HSE06 predicts that ScSbO3 [R-3, no. 148] has a total magnetic moment per formula unit of 0.00 μB.

r2SCAN+rVV10 predicts that Mg4MnO4N [I4/mmm, no. 139] has a magnetic moment per formula unit of 0.00 μB.

WC gives V3CrRu4 [Im-3m, no. 229] a total magnetic moment per formula unit of 3.14 μB.

r2SCAN+rVV10 predicts that K4ThPu3Se8 [R-3m, no. 166] has a net magnetic moment of 16.0 μB per formula unit.